- CuAu-ordered InGaSb2 (space group P-4m2): PET-MAD-S 1.6+D3(BJ) (machine-learned potential) conventional cell volume 125.5 Å³, number of atoms in the cell 4, volume per atom 31.37 Å³
- antiperovskite Mn3AgN (space group Pm-3m): BEEF-vdW (remark: not the ground state) conventional cell volume 65.28 Å³, number of formula units Z 1
- HfMo2VO8 (hafnium molybdenum vanadium oxide) (space group P-4m2): r²SCAN unit cell volume (Z = 1) 143.3 Å³
- L12 Cu3Au (space group Pm-3m): EAM (force field) cell volume V 52.11 Å³, number of formula units Z 1
- Cd6S2Se3Te (space group P3m1): MACE-MPA-0 (machine-learned potential) volume of the unit cell 359.2 Å³, number of atoms in the cell 12
- Co2Ni3As2 (cobalt nickel arsenide) (space group Ibam): r²SCAN unit cell volume 324.8 Å³, number of atoms in the cell 28
- Li2PtBr6 (lithium platinum bromide) (space group P-31m): MACE-MPA-0+D3(BJ) (machine-learned potential) cell volume 227.7 Å³, number of atoms in the cell 9
- CuIn3As2S2 (space group P-4m2): GGA-PBEsol unit cell volume 194.4 Å³, number of formula units Z 1, volume per atom 24.29 Å³
- Sn4SeS3Te4 (space group Cm): r²SCAN+rVV10 cell volume (24 atoms) 685.6 Å³
- Al3P2As (space group P3m1): GFN1-xTB (tight binding) volume of the unit cell (6 atoms) 128.7 Å³
- UTeO6 (space group P21/c): HSE06+D3 conventional cell volume (Z = 2) 224.8 Å³, volume per atom 14.05 Å³
- Sr12Ag2TlIn intermetallic (space group Cmmm): GGA-PBEsol unit cell volume (Z = 2) 1315 Å³, volume per atom 41.08 Å³
- Rb4Te3Se (space group Pm): GGA-PBEsol unit-cell volume 293.5 Å³, number of formula units Z 1, volume per atom 36.69 Å³
- Li12Mo5O17 (lithium molybdenum oxide) (space group P-1): r²SCAN volume of the conventional unit cell (68 atoms) 602.5 Å³, volume per atom 8.860 Å³
- RbLiFe2I8 (rubidium lithium iron iodide) (space group P-3): r²SCAN+U+rVV10 volume of the unit cell 459.2 Å³, number of formula units Z 1
- LiNbO3 (space group Amm2): PET-OMat-S (machine-learned potential) volume of the unit cell (10 atoms) 130.3 Å³
- Fe2RuNi intermetallic (space group R-3m): SevenNet-0 (machine-learned potential) conventional cell volume (hexagonal axes) 140.9 Å³, number of atoms in the cell 12
- wurtzite zinc monoxide: PW91 unit cell volume (4 atoms) 48.95 Å³
- CaMgTi4O8 (calcium magnesium titanium oxide) (space group Amm2): GFN1-xTB (tight binding) unit cell volume 229.0 Å³, number of atoms in the cell 28
- SrMg2As2 (strontium magnesium arsenide) (space group P-3m1): GGA-PBEsol (remark: doubtful) cell volume (5 atoms) 123.1 Å³
- TeAt (space group P-1): HSE06+D3(BJ) unit-cell volume 174.8 Å³, number of formula units Z 2, volume per atom 43.69 Å³
- hexagonal PtSn: LAK volume of the unit cell 85.00 Å³, number of formula units Z 2
- α-elemental tin: GGA-PBE unit cell volume (8 atoms) 292.2 Å³
- Be3Ga7AlI16 (space group P1): r²SCAN+rVV10 unit cell volume 955.0 Å³, number of atoms in the cell 27, volume per atom 35.37 Å³